At the rev-vdW-DF2 level, hafnium silicon selenide (P4/nmm) shows a volume of the unit cell of 108.1 Å³, a number of formula units Z of 2 and a volume per atom of 18.02 Å³.
At the r2SCAN+rVV10 level, Zr2IBr3 (P3m1) shows a unit cell volume (18 atoms) of 474.3 Å³.
At the r2SCAN level, In4NiRh2 (I4/mmm) shows a unit cell volume of 252.9 Å³ and a number of formula units Z of 2.
At the MACE-MPA-0 (machine-learned potential) level, TiLi2TeO6 (Fm-3m) shows a conventional cell volume (Z = 4) of 460.3 Å³ and a volume per atom of 11.51 Å³.